Simulation summary

| crystal | symmetry | functional | remark | result |
|---|---|---|---|---|
| Nb3B2 | #127 | PBEsol | - | unit cell volume (10 atoms) 124.3 Å³; volume per atom 12.43 Å³ |
| Mn3Rh3Sn2 | #99 | LAK | doubtful | unit-cell volume 135.9 Å³; number of formula units Z 1; volume per atom 16.99 Å³ |
| WSO6 | #99 | PBE | - | unit cell volume 103.2 Å³; number of formula units Z 1 |
| NiWO4 | P2/c | vdW-DF2 | not the ground state | unit cell volume 137.8 Å³; number of formula units Z 2 |
| CaMnF4 | #14 | PBEsol | - | unit cell volume 303.4 Å³; number of atoms in the cell 24; volume per atom 12.64 Å³ |
| ordered ZnS0.5Se0.5 | #115 | CHGNet 0.3.0 (machine-learned potential) | - | unit cell volume (4 atoms) 87.17 Å³ |
| ruthenium diboride (RuB2) | #59 | r2SCAN | - | volume of the conventional unit cell 53.87 Å³; number of formula units Z 2; volume per atom 8.978 Å³ |
| lanthanum tritelluride (LaTe3) | #63 | r2SCAN+rVV10 | - | volume of the conventional unit cell 517.3 Å³; number of atoms in the cell 16 |